First-principles data

[DFT-r2SCAN] Ag2HgSiSeS3 in Cm: modulus of rigidity = 16 GPa, Young's modulus = 43 GPa
[r2SCAN+U] Ba6PuO8 in Fm-3m: distance to the convex hull = 20 meV/atom, mass per unit volume = 6.13 g/cm^3
[DFT-PBEsol] HfZrNb2Sn2 in I4mm, (100) surface, 6.0 Å film: work function Φ = 4.32 eV
[DFT-HSE06] (10-1)-oriented SrMgP3O2N5 surface in P21/c, P termination above 2 N, O, SrMgN, P2O, 2 N, 2 N, P2O, SrMgN, O, 2 N, P, P, 2 N, O, SrMgN and P2O, from the bulk band edges: VBM depth below vacuum = 6.39 eV
[TM] Sc4C in Cmce: V/N = 20.2 Å^3/atom
[DFT-r2SCAN] Pd6Ag5Au in C2/m: average volume of palladium atoms by Bader partitioning = 16.2 Å³, average volume of silver atoms by Bader partitioning = 15.4 Å³, average volume of gold atoms by Bader partitioning = 17.9 Å³
[DFT-HSE06] LuWO4 in P2/c: largest atomic magnetic moment = 0.37 Bohr magnetons, volume magnetization μ0M = 0.00 T, E(lowest non-FM order) − E(FM) = -7 meV per magnetic atom
[DFT-r2SCAN] YCo4B in P6/mmm: pressure coefficient of the highest-frequency mode = 5.8 cm-1/GPa, mode Grüneisen parameter γ of the highest optical phonon = 1.54, minimum mode Grüneisen parameter for frequencies at or above 50 cm-1 = 0.0, bulk modulus (K) = 164 GPa
[DFT-r2SCAN] Mg2GeO4 in Fddd: modulus of rigidity = 56.0 GPa, Young's modulus = 146 GPa, negative ratio of transverse to axial strain = 0.30, mass per unit volume = 3.96 g/cm^3, bulk modulus B = 119 GPa, universal anisotropy index (5G_V/GR + KV/KR − 6) = 1.7; vs expt.: Mg2GeO4 (olivine, Pnma): density 4.04 g/cm³, bulk modulus 120 GPa (single crystal, 298 K, adiabatic); Mg2GeO4 (spinel, Fd-3m): shear modulus 110 GPa (single crystal, 298 K)
[r2SCAN with HSE06 band edges] ZrO2 covered by Al3Ti (remark: a learned potential made the glass; doubtful): Schottky barrier height for holes = 4.232 eV
[DFT-r2SCAN] TiCrRh6 in P4/mmm: volume dependence of the magnetic moment, ∂ln m/∂ln V = 1.72, bulk modulus B = 242 GPa
[DFT-r2SCAN] Sc3Fe4Si4 in Immm: ΔEf = -0.57 eV per atom
[DFT-r2SCAN] La2Zn5Pb in Cmcm: mean E_vac for a set of vacancies = 1.37 eV
[vdW-DF-cx] CaAgGe in P63/mmc (remark: doubtful: it includes the strain energy of another functional's geometry): ΔEf = -0.46 eV per atom
[DFT-r2SCAN] (001)-oriented TaNi4Be surface in I4/mmm, no spin: γ_surf = 2.60 J m-2
[HSE06+SOC] Ba3SrTa2O9 in P63/m, holes (remark: The holes are so heavy that they may hop rather than move in bands, which the calculation assumes): Seebeck coefficient (1e+18 cm⁻³ doping, 600 K) = 830 μV K⁻¹, Seebeck coefficient (1e+19 cm⁻³ doping, 600 K) = 632 μV K⁻¹, Seebeck coefficient (1e+20 cm⁻³ doping, 600 K) = 433 μV K⁻¹, Seebeck coefficient (1e+21 cm⁻³ doping, 600 K) = 232 μV K⁻¹
[DFT-r2SCAN] LaCeCu2Ge2 in P-3m1: mean interband ε″ (800–2500 nm) = 23
[r2SCAN+rVV10] In2(O2)F6 in Fmmm: distance to the convex hull = 91 meV/atom, cohesive energy Ec = 3.83 eV per atom, mass per unit volume = 3.70 g/cm^3
[r2SCAN+rVV10] Zn2(O2)F4 in C2/m: net spin moment = 0.00 μ_B/atom
[PET-OMat-S (machine-learned potential)] ZnCrF6 in R-3: V/N = 13.2 Å^3/atom
[DFT-r2SCAN] YPaAs2 in R-3m: K0 = 88 GPa
[DFT-r2SCAN] Ca2Cu3AgSb4 in P-4m2: ΔEf = -0.42 eV per atom
[r2SCAN+SOC] SnTe in Pnma: valence-band spin-splitting energy = 0.00 meV, linear-in-k valence-band spin-splitting parameter = 0.00 eV Å, spin-orbit-induced spin splitting in the conduction band = 0.00 meV, k-linear conduction-band spin-splitting coefficient = 0.00 eV Å
[DFT-HSE06] (010)-oriented CuNbO3F surface in P-1, O termination above Cu, from the bulk band edges: surface electron affinity χ = 4.43 eV
[r2SCAN+D4] Cs6OTe2 in P-3m1 (remark: doubtful): directionally averaged hole effective mass (harmonic mean) = 1.678 m₀
[DFT-r2SCAN] Mn3Sn2Se2 in R-3m (remark: metallic, and in good metals electrons carry most of the heat): K/μ = 1.60, longitudinal wave velocity = 3.62 km/s, transverse sound velocity = 2.11 km/s, mean acoustic wave velocity = 2.35 km/s, Debye temperature TD = 255 K, κph,min = 0.58 W/(m·K)
[DFT-r2SCAN] TiSSe in C2, C2 order: mass per unit volume = 3.189 g/cm^3, average distance from each atom to its closest neighbor = 2.321 angstrom, lattice parameter a = 8.020 angstrom, lattice parameter b = 10.28 angstrom, cell length c = 8.031 angstrom, conventional unit-cell parameter β = 90.04 degrees
[DFT-r2SCAN] LaCuAl2Ga in I4mm: ΔEf = -0.60 eV per atom
[DFT-r2SCAN] LaZn2P2 in P-3m1: C11 = 131 GPa, C12 = 37.5 GPa, C13 = 71.3 GPa, C33 = 136 GPa, C44 = 45.5 GPa, C14 = 15.2 GPa
[r2SCAN+rVV10] RhTe2S6 in C2/m: interband part of Im ε(ω) at a photon energy of 0.5 eV = 9.4, interband part of Im ε(ω) at a photon energy of 0.75 eV = 8.4, interband part of Im ε(ω) at a photon energy of 1 eV = 6.0, interband part of Im ε(ω) at a photon energy of 1.25 eV = 4.6, interband part of Im ε(ω) at a photon energy of 1.5 eV = 3.2, interband part of Im ε(ω) at a photon energy of 2 eV = 5.6
[DFT-r2SCAN] Ba3Pt2Zn3 in Cmcm: reflectance dip wavelength = 450 nm, reflectivity at the dip = 38 %
[r2SCAN+rVV10] AgHgCl in Pmn21: mean atoms-in-molecules (AIM) charge on Ag = 0.47 e, mean atoms-in-molecules (AIM) charge on Hg = 0.12 e, mean atoms-in-molecules (AIM) charge on Cl = -0.59 e